ErHfZnSi2 (Cmcm) by r2SCAN (remark: 4f moments left out) -> magnetic moment 0.00 μB/formula unit
Mn3Ag3O4 (R-3m) by HSE06 (remark: not the ground state) -> magnetic moment 14.0 μB/formula unit